DFT results

Task: estimate the optB86b-vdW result for L12 trinickel silicide.
Answer: unit cell volume (4 atoms) 42.36 Å³ and volume per atom 10.59 Å³

Task: estimate the r²SCAN result for Ti4MoCo3 (P4/mmm, tetragonal).
Answer: unit cell volume (Z = 1) 111.7 Å³

Task: estimate the r2SCAN+U result for Na3Mg2MoO6 (C2/m).
Answer: unit cell volume 259.4 Å³ and number of formula units Z 2

Q: What does r²SCAN give for Li2AuGa (F-43m, cubic)?
A: The unit cell volume (16 atoms) is 235.1 Å³.

Task: estimate the GGA-PBE result for half-Heusler LuNiBi (F-43m, cubic).
Answer: unit cell volume (12 atoms) 264.7 Å³

Task: estimate the r²SCAN result for KP2N3F2 (P-6, hexagonal).
Answer: unit cell volume (Z = 3) 367.7 Å³

Q: What does GGA-PBEsol give for W3Nb4 (R-3m)?
A: The unit cell volume (hexagonal axes, 21 atoms) is 360.3 Å³.

Task: estimate the r²SCAN result for CsMnFeTe3 (Pmm2, orthorhombic).
Answer: unit cell volume 208.0 Å³ and number of atoms in the cell 6

Q: What does r²SCAN give for SrMn2N3 (Cmcm, orthorhombic)?
A: The unit cell volume (24 atoms) is 331.4 Å³ and the volume per atom is 13.81 Å³.

Q: What does r2SCAN+rVV10 give for C8H10O4 (P-1)?
A: The unit cell volume (Z = 1) is 191.0 Å³.

Q: What does r²SCAN give for BaY2Si3O10 (P4/mmm, tetragonal)?
A: The unit cell volume is 172.3 Å³ and the number of atoms in the cell is 16.

Task: estimate the PET-OMat-S (machine-learned potential) result for Na2NiPd2 (C2/m, monoclinic).
Answer: unit cell volume 198.8 Å³ and number of atoms in the cell 10